DFT results

BaYF5 (C2/c, no. 15) by r²SCAN shifted to the HSE06 gap -> static index of refraction (electronic only) 1.54, high-frequency dielectric constant 2.37, index of refraction n for 589 nm light 1.55, birefringence Δn at long wavelengths 0.017, refractive-index anisotropy at 589 nm 0.017, Abbe number 98
MgTiGa2 (P4/mmm, no. 123) by HSE -> DOS within ~0.2 eV of EF 0.277 states/eV per atom, average Fermi velocity 6.930 10⁵ m/s, Voigt–Reuss–Hill shear modulus 68.88 GPa, isotropic Young's modulus in the Voigt–Reuss–Hill (VRH) scheme 165.9 GPa, single-crystal elastic constant C11 185.4 GPa, single-crystal elastic constant C12 32.76 GPa
perovskite-type SmRh3B by r²SCAN -> Sm 5d orbital occupancy per atom 2.1, band center ε_5d − EF of occupied Sm states -2.66 eV, Rh 4d orbital occupancy per atom 8.3, band center ε_4d − EF of occupied Rh states -2.48 eV, B 2p orbital occupancy per atom 2.4, band center ε_2p − EF of occupied B states -4.24 eV
scheelite-type NaIO4 by r²SCAN + spin-orbit coupling -> magnitude of the valence-band spin splitting 0.00 meV, valence-band spin-splitting constant 0.00 eV Å, conduction band spin-splitting energy 0.00 meV, spin-splitting coefficient α for conduction electrons 0.00 eV Å
Ba3Rh3In (Cmcm, no. 63) by r²SCAN -> Ba 5p orbital occupancy per atom 5.9, band center ε_5p − EF of occupied Ba states -13.69 eV, Rh 4d orbital occupancy per atom 8.7, band center ε_4d − EF of occupied Rh states -1.79 eV, In 5s orbital occupancy per atom 1.5, band center ε_5s − EF of occupied In states -5.77 eV
LuGa3SiGe3O14 (C2/m) by SevenNet-0 (machine-learned potential) -> volume per atom 10 Å3/atom
zinc-blende SiGe (F-43m, no. 216), phosphorus-vacancy pair (P_Si–V_Si), atomically ordered alloy by HSE (remark: P_Si–v_Si(-2) can rearrange into a lower defect; P_Si–v_Si can rearrange into a lower defect; P_Si(+1) can rearrange into a lower defect) -> Eb (P_Si^{•} + V_Si′′′ ⇌ (P_Si-V_Si)′′, positive means attraction) 1.00 eV
SrCaO2 (R-3m) by r²SCAN -> magnitude of CQ(Ca) 1.08 MHz, highest pure quadrupole resonance frequency of calcium 0.232 MHz, principal component of the electric field gradient at the oxygen site -0.09 ×10²¹ V/m², O-site field-gradient asymmetry parameter 0.00, magnitude of CQ(O) 0.056 MHz, highest pure quadrupole resonance frequency of oxygen 0.017 MHz